Calculated properties

| Compound | Symmetry | System | Functional | Remark | Result |
|---|---|---|---|---|---|
| UTeBr3 | P2/c, No. 13 | - | r2SCAN+rVV10 | - | field gradient Vzz (Te) 60.6 ×10²¹ V/m²; field gradient's asymmetry (Te) 0.19 |
| amorphous 40.2Al2O3-23.8Y2O3-36.1HfO2 (mol%) | - | - | r2SCAN+rVV10 | a learned potential made the glass | density 5.37 g/cm³ |
| SrPdZnGa2 | I-4m2, No. 119 | - | DFT (r2SCAN) | - | reflectance (450 nm) 55 %; reflectance (550 nm) 63 %; reflectance (633 nm) 62 %; reflectance (650 nm) 63 % |
| CaIr2Ga2 | I4/mmm, No. 139 | - | DFT (r2SCAN) | - | colour CIELAB (L*) 82; colour CIELAB (a*) 0.00; colour CIELAB (b*) 3; colour CIELAB (C*) 3 |
| Cu2CdGeS3Se | Cm, No. 8 | Bi_Cd center, 1 of 4 replaced | r2SCAN-L | doubtful: it includes the strain energy of another functional's geometry | substitution energy 2.04 eV |
| La2CuZn3Ge4 | P-4m2, No. 115 | - | DFT (r2SCAN) | - | bulk modulus 85 GPa |
| Ag2CdSiS4 | Pmn21 | V substituting for Cd, 1 in 4 | DFT (PBEsol) | - | net spin moment of the cell 3 μB; largest spin moment on one atom 2.280 μB |
| MnAu7 | I4/mmm, No. 139 | - | DFT (r2SCAN) | - | colour CIELAB (L*) 82; colour CIELAB (a*) 6; colour CIELAB (b*) 10; colour CIELAB (C*) 12 |